Calculations on hexagonal KSc(C2O4)2·2H2O (P6222, No. 180) with HSE06 yield a theoretical least direct gap of 5.20 eV and a theoretical band gap with spin-orbit coupling of 5.14 eV.

With r2SCAN, we obtain for monoclinic YRhAl11 (C2/m, No. 12) an elastic constant (C44) of 45.3 GPa, an elastic constant (C55) of 44.6 GPa, an elastic constant (C66) of 47.2 GPa, an elastic constant (C15) of -0.8 GPa, an elastic constant (C25) of -12.8 GPa and an elastic constant (C35) of 6.0 GPa.

With r2SCAN+U+rVV10, we obtain for monoclinic MnF4 (C2/c, No. 15) an energy of formation of -2.42 eV/atom. When MnF4 (phase not stated) is measured, the formation enthalpy is -1108 kJ/mol (298 K).

Calculations on Ge replacing P (GeP) in tetragonal MgP2 (P43212, No. 96) (8b site (0.2, 0.72, 0.44)) with r2SCAN with HSE06 band edges yield a zero phonon line (hole capture at charge -1) of 1.18 eV, a relaxation energy (hole capture at charge -1) of 0.22 eV, a mean phonon energy (hole capture at charge -1) of 31 meV, a lower bound on the Huang Rhys factor (hole capture at charge -1) of 7.2, a classical barrier to nonradiative capture (hole capture at charge -1) of 1.04 eV and an emission peak if radiative (hole capture at charge -1) of 0.96 eV.

Calculations on monoclinic Sr3CaIr (C2/c, No. 15) with r2SCAN+rVV10 yield a states at the Fermi level per eV per atom of its element (Sr 4d) of 0.53, a states at the Fermi level per eV per atom of its element (Ca 3d) of 0.29 and a states at the Fermi level per eV per atom of its element (Ir 5d) of 0.16.

Calculations on orthorhombic PdZn2In (Cmcm, No. 63) with r2SCAN yield a resistivity times mean free path along worst axis of 13.1 ×10⁻¹⁶ Ω m².

Calculations on orthorhombic Bi2O2S (Pnnm, No. 58) (-0.5% strain applied along the [001] axis) with PBEsol yield a volume of 17.3 Å³/atom.

With SevenNet-l3i5 (machine-learned potential), we obtain for tetragonal TiNi2Cu (I-4m2, No. 119) an elastic constant C44 of 80.92 GPa, a Poisson's ratio (Hill average) of 0.355, a longitudinal speed of sound in a polycrystal of 5.604 km/s, a transverse speed of sound in a polycrystal of 2.656 km/s and an elastic Debye temperature of 387.8 K.

Calculations on CrSe2 (R3m) (at 600 K) with r2SCAN+rVV10 yield a median speed (heat carriers along the best direction) of 2.3 km/s and a median lifetime (heat carriers along the best direction) of 13 ps.

With LDA, we obtain for hexagonal BaPdSe3 (P63/mmc, No. 194) a density of states within about 0.2 eV of the Fermi level of 0.337 states/eV per atom.

With optB86b-vdW, we obtain for monoclinic MgZnScAlS5 (Pm, No. 6) a density of 2.78 g/cm³ and an energy above competing phases of 52 meV/atom.

Calculations on orthorhombic Gd5Y3O12 (I212121, No. 24) with r2SCAN yield a free path beyond which half of the heat is carried at 300 K by the Boltzmann equation in r2SCAN of 141.9 nm and a share of the heat-carrying phonons' scattering that is by four-phonon collisions at 300 K by the Boltzmann equation in r2SCAN of 2.1 %.

Calculations on K3SbCl7 (Cm) with r2SCAN+rVV10 yield a hole mass (along b) of 15 m_e, a hole mass (at 2° from a) of 20 m_e and a hole mass (at 2° from the normal to the ab plane) of 47 m_e.

Calculations on cubic CrPTe (P213, No. 198) with HSE06 yield a theoretical band gap of 1.28 eV.

With r2SCAN, we obtain for LaRh2ZnSi (P4/nmm) a field gradient Vzz (La) of 3.22 ×10²¹ V/m², a field gradient's asymmetry (La) of 0.00, a quadrupole coupling size (La) of 16.1 MHz, a highest NQR line (La) of 3.44 MHz, a field gradient Vzz (Zn) of 0.27 ×10²¹ V/m² and a field gradient's asymmetry (Zn) of 0.00.

Calculations on conduction electrons in orthorhombic perovskite PbZrO3 (Pbam, No. 55) with r2SCAN + spin-orbit coupling yield a highest power factor over relaxation time (with a coefficient of at least 100 microvolt per K, 300 K) of 2.9 ×10¹⁰ W/(m K² s) and a highest power factor over relaxation time (with a coefficient of at least 100 microvolt per K, 600 K) of 13 ×10¹⁰ W/(m K² s).

Calculations on Sn4As2P (I-42m) with r2SCAN+rVV10 yield an elastic constant (C11) of 49.4 GPa, an elastic constant (C12) of 28.8 GPa, an elastic constant (C13) of 42.2 GPa, an elastic constant (C33) of 60.4 GPa, an elastic constant (C44) of 3.2 GPa and an elastic constant (C66) of 14.9 GPa.

Calculations on hexagonal ScTi2 (P-62m, No. 189) with r2SCAN yield a nearest neighbours (Ti–Ti) of 2.88 Å and a nearest neighbours (Sc–Ti) of 3.02 Å.

Calculations on monoclinic Hf3Pd2Al4 (C2/m, No. 12) with r2SCAN yield a permittivity at 633 nm (ε1) of 1.7 and a permittivity at 633 nm (ε2) of 18.

Calculations on trigonal NaTlMoCl6 (P-31c, No. 163) with HSE06 yield a sizes of the largest moments within atomic spheres (Mo) of 1.39 μB.

Calculations on cubic Zn3BeS4 (P-43m, No. 215) with r2SCAN (remark: without LO-TO splitting) yield a top optical phonon of 490 cm-1.

With r2SCAN0, we obtain for YMnO3 (P63cm) a spin moment of Mn of 3.28 μB. Experimentally, it has an ordered moment of 3.3 μB (hexagonal, for Mn, 10 K, neutron powder diffraction).

Calculations on P-4m2 AlGaAs2(100) [zincblende (110)] on Pm-3m Ca3BiN(110) with r2SCAN+rVV10 yield a work of separation of 0.653 J/m², a shortest distance across of 2.89 Å and an interface dipole of 1.88 eV.

Calculations on monoclinic La6Ag2ON (P21/c, No. 14) with r2SCAN+rVV10 yield an electrons per atom (filled shells, La 5d) of 2.0, a band centre from the Fermi level (filled shells, La 5d) of -1.63 eV, an electrons per atom (filled shells, La 4f) of 0.1, a band centre from the Fermi level (filled shells, La 4f) of -2.23 eV, an electrons per atom (filled shells, Ag 4d) of 9.7 and a band centre from the Fermi level (filled shells, Ag 4d) of -5.02 eV.

Calculations on tetragonal BaV4O6 (P4/mmm, No. 123) with MACE-MPA-0 (machine-learned potential) yield an elastic constant C44 of 59.40 GPa, a Poisson's ratio (Hill average) of 0.268, a longitudinal speed of sound in a polycrystal of 5.876 km/s, a transverse speed of sound in a polycrystal of 3.306 km/s and an elastic Debye temperature of 469.0 K.

Calculations on the (10-11) facet of rhombohedral In5BiSb3As (R3m, No. 160) with r2SCAN+rVV10 yield a surface energy of 0.51 J/m2.

Calculations on F on S's site in 2H-WS2 (P63/mmc) with r2SCAN+rVV10 with HSE06 band edges yield a unpaired electrons (charge +1) of 0.00, a unpaired electrons (charge 0) of 1 and a unpaired electrons (charge -1) of 0.00.

Calculations on monoclinic V2Pd8Zn (C2/m, No. 12) with r2SCAN yield a quadrupole coupling size (Zn) of 5.54 MHz and a highest NQR line (Zn) of 1.66 MHz.

With r2SCAN, we obtain for the (100) facet of cubic Ca3Co4P4 (I-43m, No. 217) (outermost layer a half-occupied layer of Ca, subsurface 2 Co) a mean surface energy of 1.34 J/m² and a mean tensile surface stress averaged over directions of 1.1 N/m.

Calculations on (NF3)2·HF (C2) with r2SCAN+rVV10 yield a density of 2.14 g/cm³, an energy above competing phases of 42 meV/atom and a cohesive energy of 2.57 eV/atom.

Calculations on tetragonal Zr2RuPdBi2 (I-42d, No. 122) (at 600 kelvin) with r2SCAN yield a frequency below which heat is carried in 100 nm grains (50%) of 56 cm-1 and a frequency below which heat is carried in 100 nm grains (90%) of 98 cm-1.

With HSE06, we obtain for Be replacing Ga neighboring N replacing O (BeGa–NO) in β-Ga2O3 (remark: Be_Ga–N_O(+1) is lower with its parts further apart) a transition level above valence band (+1/-1) of 2.09 eV and a transition level below conduction band (+1/-1) of 2.10 eV.